Simulation summary

| Compound | Space group | Theory | Result |
|---|---|---|---|
| rhombohedral NPtTi2 | R-3m, no. 166 | HISS | unit cell volume (hexagonal axes) 148.8 Å³; number of atoms in the cell 12 |
| tetragonal Co2Ni3 | I4/mmm, no. 139 | EAM (force field) | unit cell volume (Z = 2) 118.1 Å³ |
| tetragonal FH2Tl3 | I4/mmm, no. 139 | SevenNet-0 (machine-learned potential) | unit cell volume 285.1 Å³; number of atoms in the cell 12; volume per atom 23.76 Å³ |
| rhombohedral Cr2GaN | R3m, no. 160 | GGA-PBEsol | unit cell volume (hexagonal axes) 128.8 Å³; number of atoms in the cell 12; volume per atom 10.73 Å³ |
| ZnTe | R3m | PET-OMat-S (machine-learned potential) | unit cell volume (hexagonal axes) 177.2 Å³; number of formula units Z 3 |
| trigonal MgSSeZn | P3m1, no. 156 | vdW-DF-cx | unit cell volume (4 atoms) 93.61 Å³; volume per atom 23.40 Å³ |
| monoclinic BiRbS3Sn | P2_1/m, no. 11 | r²SCAN+rVV10 | unit cell volume (Z = 2) 351.8 Å³; volume per atom 29.32 Å³ |
| monoclinic C2GeMgN4 | C2/m, no. 12 | PET-OMAD-S (machine-learned potential) | unit cell volume (Z = 2) 192.7 Å³ |
| rhombohedral AuCa2Co3 | R-3m, no. 166 | LDA | unit cell volume (hexagonal axes) 278.6 Å³; number of atoms in the cell 18 |
| rhombohedral C7Si2Ti2W3 | R3m, no. 160 | GGA-PBEsol | unit cell volume (hexagonal axes, 42 atoms) 506.8 Å³ |
| monoclinic AgPd6Rh | C2/m, no. 12 | r²SCAN | unit cell volume 242.1 Å³; number of atoms in the cell 16 |
| tetragonal BaF4Sn | P4/mmm, no. 123 | r²SCAN | unit cell volume (6 atoms) 108.4 Å³; volume per atom 18.06 Å³ |
| lacunar spinel GaNb4S8 | - | r²SCAN-L | unit cell volume 1016 Å³; number of atoms in the cell 52 |
| rhombohedral In2Mg3O6 | R3m, no. 160 | SevenNet-l3i5 (machine-learned potential) | unit cell volume (hexagonal axes) 435.1 Å³; number of formula units Z 3 |
| tetragonal CaK2O7Ta2 | I4/mmm, no. 139 | LDA | unit cell volume (Z = 2) 325.5 Å³ |
| tetragonal GeO4Si | I4_1/amd, no. 141 | GGA-PBE | unit cell volume (24 atoms) 229.0 Å³ |